At the DFT-PBEsol level, the (11-20) surface of BaSrNCl [R3m] (11.8 Å film) shows a surface ionization energy of 2.39 eV.